Computed values

Calculations on a vacancy on the Ge sublattice (V_{Ge}) in orthorhombic CaGeO3 perovskite (optimal growth conditions for forming the defect) with r²SCAN with HSE06 band edges yield a defect formation energy E^f for a mid-gap Fermi level of 5.68 eV.
With r2SCAN, we obtain for Sc15Mo8ReO48 (space group Fmm2) a ΔH_f of -2.97 eV atom⁻¹.